First-principles data

Q: What does r2SCAN+U give for Ca2NiCoSi4O12 [C2] (for T = 600 K)?
A: The ω at 50% κph accumulation is 92 cm-1 and the ω at 90% κph accumulation is 399 cm-1.

Q: What does r2SCAN give for NaP4N7 [C2/c] (for T = 600 K)?
A: The ω at 50% κph accumulation is 98 cm-1 and the ω at 90% κph accumulation is 417 cm-1.

Q: What does r2SCAN give for ordered Sc0.5Al0.5N [Pmc21] (for T = 300 K)?
A: The ω at 50% κph accumulation is 132 cm-1 and the ω at 90% κph accumulation is 303 cm-1.

Task: estimate the r2SCAN result for MgSn2O3 [Pnma] (at 300 K).
Answer: ω at 50% κph accumulation 50 cm-1 and ω at 90% κph accumulation 122 cm-1

Q: What does r2SCAN+U give for MnAl2TiO6 [R3] (for T = 600 K)?
A: The ω at 50% κph accumulation is 90 cm-1 and the ω at 90% κph accumulation is 247 cm-1.

Task: estimate the r2SCAN result for Sm3AgSiS7 [P63] (for T = 600 K).
Answer: ω at 50% κph accumulation 45 cm-1 and ω at 90% κph accumulation 95 cm-1

Task: estimate the r2SCAN result for Ba3ZnSb2O9 [P-3m1] (for T = 300 K).
Answer: ω at 50% κph accumulation 60 cm-1 and ω at 90% κph accumulation 194 cm-1

Q: What does r2SCAN give for HfCoAs [F-43m] (at 300 K)?
A: The ω at 50% κph accumulation is 73 cm-1 and the ω at 90% κph accumulation is 192 cm-1.